DFT results

compound	symmetry	functional	cohesive energy with spin-orbit coupling [eV/atom]
HfZn2Cl8	C2/m, monoclinic	r2SCAN+rVV10	3.52
HfCaO3	I4/mcm, tetragonal	r2SCAN meta-GGA	6.91
WNa3O4Cl	P4/nmm, tetragonal	r2SCAN meta-GGA	4.88
OsCa2Li3O6	C2/m, monoclinic	r2SCAN meta-GGA	5.06
Ca2PtO4	Cmmm	r2SCAN meta-GGA	5.17
OsRb2Cl5F	I4mm, tetragonal	r2SCAN+rVV10	3.59
Nb3IrRb2O12	R-3m, rhombohedral	r2SCAN meta-GGA	5.61
RbPtS2O8	P-1, triclinic	r2SCAN meta-GGA	4.22